Simulation summary

Compound  Space group  System  Functional  Remark  Result  expt.
MgNi2IrO6  No. 146  -  r2SCAN+U  -  hole effective mass in the ab plane 4.4 m_0; effective hole mass along the crystallographic c axis 1.2 m_0  -
gallium arsenide/GaP0.6875Sb0.3125 heterostructure, pseudomorphic on GaAs(001)  -  -  HSE06 + SOC  -  Ev(GaAs) - Ev(GaP0.6875Sb0.3125) -0.169 eV; calculated Eg(GaAs) 1.30 eV  -
cubic La2O3  Ia-3  S on O's site  r2SCAN with HSE06 band edges  further charges may be stable  no-phonon line energy for electron trapping by the defect in charge state +2 2.81 eV; E_rel (e⁻ capture at q = +2) 2.03 eV; ⟨ħω⟩ (e⁻ capture, initial q = +2) 43 meV; Huang–Rhys factor (lower bound) for electron capture in the +2 charge state 46.8; classical electron capture barrier for charge state +2 0.08 eV  -
HfTiTaSn  No. 99  -  PET-OMat-S (machine-learned potential)  -  lowest optical phonon frequency at Γ (imaginary shown as negative) 118.9 cm^-1  -
NiO  No. 139  magnetic moments in a 120° spiral  LDA  -  maximum spin magnetic moment on a single atom 1.142 μ_B  NiO (phase not stated): ordered moment = 1.9 μB (for Ni, antiferromagnetic ordered phase)
Rb3MoN3  Cmcm  -  r²SCAN  -  m*_DOS (electrons) 1.0 m_0; effective density of states for electrons at room temperature 2.6e+19 cm⁻³; energy separation between the two lowest conduction bands 1.01 eV; hole mass 6.5 m_0; mdh* 11 m_0; valence band effective density of states Nv at room temperature 9.2e+20 cm⁻³  -
Ge3AsP2  No. 12  evaluated at temperature T = 300 K  r2SCAN+rVV10  -  median mean free path of heat-carrying phonons 110 nm; median velocity of the phonons responsible for heat conduction 2.3 km s⁻¹; median lifetime of heat-carrying phonons 43 ps  -
PdAg2Zn5  I4/mmm  -  r²SCAN  -  nearest-neighbour bond length d(Pd–Zn) 2.65 Å; distance between nearest zinc atoms 2.65 Å; nearest-neighbour bond length d(Ag–Zn) 2.74 Å  -
cinnabar (HgS)  P3221  (10-12) surface, ending in S over Hg  r2SCAN+rVV10  -  azimuthally averaged tensile surface stress 0.1 N/m  -
LaY5As3P3  No. 8  -  r²SCAN  -  atomic volume 24.6 Å3/atom  -
AgCuAl4(11-20)  No. 156  5.7 Å thick film  HSE  -  calculated bandgap energy 0.00 eV  -
2H-MoS2  No. 194  p-type carriers  HSE06 + SOC  -  maximum PF/τ at 900 K with a Seebeck coefficient of at least 100 μV/K in magnitude 19 ×10¹⁰ W/(m K² s)  -
Eu2Fe2Ge2C  No. 12  Mössbauer hyperfine parameters of 151Eu  r²SCAN  -  isomer shift (IS) at the Eu site relative to EuF3 -7.1 mm/s  -
Nb4Ru5Ir  P-1  (100) surface, 8.9 Å film  r2SCAN+SOC  -  work function φ 4.17 eV  -
BaBiCoO4  No. 2  -  r2SCAN+U  -  C44 15.4 GPa; C55 19.0 GPa; C66 13.6 GPa; C14 -1.3 GPa; C15 5.7 GPa; C16 2.6 GPa  -
Ti2RhPd  No. 139  -  r²SCAN  -  net magnetic moment μ 0.00 μB/atom  -
RuRh2IrGa4  No. 166  -  r²SCAN  -  CIE 1976 lightness 75; a* value -1; b* value 1; CIELAB chroma 1  -
ZrAuCu  No. 187  -  MACE-MPA-0 (machine-learned potential)  -  C44 32.78 GPa; Poisson's ratio (Hill) 0.349; polycrystalline longitudinal sound velocity 4.177 km s⁻¹; transverse sound velocity vt of the polycrystalline aggregate 2.010 km s⁻¹; Debye characteristic temperature from elastic data 259.8 K  -
ScPdAg2  F-43m  -  r²SCAN  -  Sc 3d contribution to N(EF) in states per eV per Sc atom 0.90; Pd 4d contribution to N(EF) in states per eV per Pd atom 0.17; Ag 4d contribution to N(EF) in states per eV per Ag atom 0.043  -
LaCo2Al9  P6/mmm  -  r²SCAN  -  reflectance dip wavelength 460 nm; reflectance at the local minimum of the reflection spectrum 50 %  -
Li3PS4  No. 215  -  PET-OMAD-S (machine-learned potential)  -  lowest optical phonon frequency at Γ (imaginary shown as negative) 115.2 cm^-1  -
ordered BaTe0.2Se0.8  No. 71  -  r2SCAN+rVV10  -  energy above the hull (EAH) 14 meV atom⁻¹; atomization energy per atom 4.77 eV/atom; mass per unit volume 5.01 g/cc; heat of formation with spin-orbit effects included -2.323 eV/atom  -
Ge  -  Mo_i migration, singly positive, unpaired electrons: 1  HSE  The search reached its limit of time before it had tried every likely hop, so a lower path is likelier than usual; The program warned of excitonic_instability at the lowest form or on the highest hop, so an electronic state may not be the lowest; If the spin changes on the way, to 3 unpaired electrons, the barrier in r2SCAN could be as low as 0.68 eV; If the spin changes on the way, to 5 unpaired electrons, the barrier in r2SCAN in the smaller cell could be as low as 0.83 eV  3D migration barrier 1.06 eV  -
anti-ThCr2Si2-type Gd2BiO2(001)/Pu2C3-type yttrium sesquicarbide (100) stack  -  -  r2SCAN+rVV10  -  work of separation 1.99 J m⁻²; shortest distance across the interface 2.84 Å; contact potential 1.92 eV  -
TaNi2Ga/CdZnTe2(001) Schottky junction  -  -  r2SCAN with HSE06 band edges  this method failed its lab check  Schottky barrier height for electrons 0.84 eV; Schottky barrier height for holes 0.64 eV  -
LiZnSBr  No. 156  -  GGA-PBEsol  -  ΔEf -1.17 eV/atom  -
Li4FeRuO6  No. 5  -  r2SCAN+U  -  ΔEf -1.90 eV/atom  -
Sc3In2  No. 166  -  r²SCAN  -  C11 143 GPa; C12 43.6 GPa; C13 34.6 GPa; C33 124 GPa; C44 45.2 GPa; C14 -26.8 GPa  -
Co2BiAsS2  P21  -  r²SCAN  -  average electron effective mass 2.24 m_0  -
Cu6Zn8Al  No. 148  -  r²SCAN  -  D(EF) 0.32 per eV per atom  -
LiGaCl4  No. 82  -  r2SCAN+rVV10  -  average net Bader charge per Li atom 0.90 e; average net Bader charge per Ga atom 1.65 e; average net Bader charge per Cl atom -0.64 e  -
Zr2Ni9Sn  No. 123  -  r²SCAN  -  ħω_p (intraband, unscreened) 1.97 eV; lowest unscreened intraband plasma energy over electric-field directions 1.13 eV; first (lowest) plasmon energy 15.43 eV; plasmonic quality factor −ε1/ε2 at 633 nm 0.19; solar absorptance of an opaque sample 38 %; light transmittance τv of a 10 nm layer 17 %  -